Computed values

| Formula | Theory | Remark | Allen-Feldman thermal conductivity at 300 K [W/(m K)] | Thermal diffusivity at 300 K [mm²/s] |
|---|---|---|---|---|
| a-Zn0.5Ge0.28W0.17Al0.05O1.645 | r²SCAN+rVV10 | a learned potential made the glass; this method failed its lab check; its conductivities tend to be low | 0.620 | 0.266 |